DFT results

Calculations on monoclinic B2 Ca1 O4 (C2/c, #15) with PBE yield a unit cell volume (28 atoms) of 319.5 Å³.
With PBEsol, we obtain for rhombohedral Cr1 N1 Ti2 (R-3m, #166) a volume of the unit cell (hexagonal axes, 12 atoms) of 142.4 Å³.
With PET-MAD-S 1.6 (machine-learned potential), we obtain for In3AlAs4 (R3m) a unit cell volume (hexagonal axes) of 647.2 Å³ and a number of formula units Z of 3.
Calculations on Zr4S5Se3 (Cm) with PBEsol yield a unit cell volume of 566.4 Å³ and a number of formula units Z of 2.
With PBEsol, we obtain for TiFe8Ru2Si9 (R-3m) a unit-cell volume (hexagonal axes) of 651.0 Å³ and a number of formula units Z of 3.
Calculations on monoclinic Ba2 Ge1 O14 Si3 Zn4 (Pm, #6) with MACE-MPA-0 (machine-learned potential) yield a cell volume V of 357.2 Å³ and a number of atoms in the cell of 24.
With LAK, we obtain for rhombohedral Ag2 Ba1 Zn1 (R-3m, #166) a unit cell volume (hexagonal axes) of 343.1 Å³ and a number of formula units Z of 3.
With r2SCAN+rVV10, we obtain for tetragonal Ru2 Sc1 Si2 (I4/mmm, #139) a unit cell volume of 155.7 Å³ and a number of atoms in the cell of 10.
Calculations on orthorhombic Al1 Cu1 Nb1 (Imma, #74) with r²SCAN yield a unit cell volume of 174.0 Å³ and a number of formula units Z of 4.
Calculations on tetragonal Ga4 In1 P2 Sb3 (I-4m2, #119) with r²SCAN yield a unit cell volume of 527.6 Å³ and a number of atoms in the cell of 20.
With rev-vdW-DF2, we obtain for trigonal Au1 Cs2 Zn2 (P3m1, #156) a unit-cell volume of 199.8 Å³, a number of atoms in the cell of 5 and a volume per atom of 39.95 Å³.
Calculations on Th2C (R-3m) with vdW-DF-cx yield a cell volume V (hexagonal axes, Z = 3) of 213.0 Å³ and a volume per atom of 23.67 Å³.
With r²SCAN, we obtain for monoclinic O9 P3 Sc1 (Cc, #9) a unit-cell volume of 693.2 Å³ and a number of atoms in the cell of 52.
With r²SCAN, we obtain for tetragonal Cu9 La1 Zn4 (I4/mcm, #140) a unit cell volume of 789.6 Å³, a number of formula units Z of 4 and a volume per atom of 14.10 Å³.
Calculations on La4Rh4O11 (Pm) with r²SCAN yield a unit cell volume of 246.4 Å³, a number of atoms in the cell of 19 and a volume per atom of 12.97 Å³.
Calculations on Mg3ZnS2O2 (Cmmm) with PBEsol yield a unit cell volume of 219.5 Å³, a number of formula units Z of 2 and a volume per atom of 13.72 Å³.
With PBEsol, we obtain for tetragonal La3 Mg4 Sr1 (I4/mmm, #139) a unit cell volume of 991.4 Å³ and a number of formula units Z of 4.
Calculations on monoclinic Ge2 K2 Se5 (P2_1/m, #11) with PET-OMat-S (machine-learned potential) (remark: doubtful) yield a cell volume of 1261 Å³ and a number of atoms in the cell of 36.
With HSE06+D3(BJ), we obtain for monoclinic Ag1 C1 N1 S1 (P2_1/m, #11) a unit-cell volume (8 atoms) of 145.9 Å³ and a volume per atom of 18.24 Å³.
With PBEsol, we obtain for face-centered tetragonal In a cell volume V (2 atoms) of 51.17 Å³.
Calculations on orthorhombic Ag1 Cu1 S1 (Cmme, #67) with r²SCAN yield a volume of the conventional unit cell (12 atoms) of 243.5 Å³ and a volume per atom of 20.29 Å³.
Calculations on orthorhombic Al3 B1 C1 (Pnma, #62) with r²SCAN yield a volume of the unit cell (20 atoms) of 241.2 Å³.
With r²SCAN, we obtain for cubic Cr1 K1 S2 (Fd-3m, #227) a cell volume V of 1290 Å³, a number of atoms in the cell of 64 and a volume per atom of 20.15 Å³.
With HSE06, we obtain for monoclinic As2 O7 Pb2 (C2/m, #12) a volume of the unit cell of 368.7 Å³ and a number of formula units Z of 2.
With MACE-MPA-0 (machine-learned potential), we obtain for cubic La1 Mg4 Sr1 (F-43m, #216) a unit cell volume (24 atoms) of 714.2 Å³.
Calculations on monoclinic Na11 Nb4 O16 (C2/m, #12) with r²SCAN yield a cell volume V of 778.7 Å³, a number of atoms in the cell of 62 and a volume per atom of 12.56 Å³.
With mBEEF, we obtain for FrTl2NbSe4 (I-42m) a cell volume of 597.4 Å³ and a number of atoms in the cell of 16.
With MACE-MPA-0+D3(BJ) (machine-learned potential), we obtain for cubic F1 Rb1 (Fm-3m, #225) a volume of the unit cell of 179.3 Å³ and a number of formula units Z of 4.
Calculations on BiSeCl (P3m1) with PBEsol+D3 (remark: doubtful: it relaxed to a cell whose proportions differ from the given one's by over 8%) yield a unit cell volume (Z = 1) of 84.35 Å³.
Calculations on trigonal Eu1 P2 Zn2 (P-3m1, #164) with r2SCANh yield a unit-cell volume (5 atoms) of 99.70 Å³.
Calculations on monoclinic C2H4P4 (Cc, #9) with r2SCAN+D3(BJ) yield a cell volume V of 648.3 Å³ and a number of formula units Z of 4.
With r2SCAN+rVV10, we obtain for triclinic Br10 La6 Ru1 (P-1, #2) a unit cell volume of 559.6 Å³ and a number of formula units Z of 1.